Sc4TaRu5 intermetallic (P4/mmm)
functional: r2SCAN meta-GGA
ħω_p (intraband, unscreened): 5.75 eV
minimum principal-axis bare plasma energy ħω_p,min: 4.87 eV
lowest plasmon frequency: 11.68 eV
solar absorptance αs (opaque): 44 %
visible light transmittance of a 10 nm film: 28 %
width of the photon-energy range with hyperbolic dispersion: 0.00 eV

titanium oxide Ti3O (R32), under an applied pressure of 6 GPa
functional: r2SCAN meta-GGA
ΔV/V0: -3.345 %